According to r²SCAN+rVV10, the (0001) surface plane of GaSiSe in #166 (Se termination above Ga) has a surface energy of 0.13 J/m².
At the DFT (PBEsol) level, the (010) surface plane of In<sub>5</sub>PAs<sub>4</sub> in #44 (film thickness 10.7 Å) shows a surface energy of 0.56 J/m².